When Ga2 Ni3 Zr1 [P6₃/mmc] is calculated with r2SCAN meta-GGA (remark: the magnetic order is undecided), the net spin moment is 0.00 μB per atom. We ran HSE06+SOC on Al0.75Ga0.25As0.375Sb0.625/GaAs0.75Sb0.25 on InP(001) and found that its conduction band step from Al₀.₇₅Ga₀.₂₅As₀.₃₇₅Sb₀.₆₂₅ to GaAs₀.₇₅Sb₀.₂₅ is -0.685 eV, its valence band step from GaAs₀.₇₅Sb₀.₂₅ to Al₀.₇₅Ga₀.₂₅As₀.₃₇₅Sb₀.₆₂₅ is -0.124 eV, its computed E_g(Al₀.₇₅Ga₀.₂₅As₀.₃₇₅Sb₀.₆₂₅) is 1.409 eV and its computed E_g(GaAs₀.₇₅Sb₀.₂₅) is 0.600 eV. We ran PET-MAD-S 1.6 (machine-learned potential) on Al3 N1 P2 [P6₃mc] (remark: without LO-TO splitting) and found that its highest optical phonon frequency at Γ is 738 cm-1. We ran r2SCAN meta-GGA on Ba6 Ca1 Sr12 [R-3] and found that its Ba 5d contribution to N(E_F) in states per eV per Ba atom is 1.08, its Sr 4d contribution to N(E_F) in states per eV per Sr atom is 0.59 and its Ca 3d contribution to N(E_F) in states per eV per Ca atom is 0.58.